DD-RSH-CAM run on γ-Y2Si2O7, Cl incorporated on the O sublattice, site 4e at 0.29 0.55 0.14 finished: E(1−/1+) - E_VBM = 6.84 eV, E_CBM - E(1−/1+) = 1.90 eV
r2SCAN+rVV10 with HSE06 band edges run on chalcopyrite CdSnP2, Sb incorporated on the Sn sublattice finished: E(0/1+) - E_VBM = 1.18 eV, donor ionization energy (0/1+) = 0.02 eV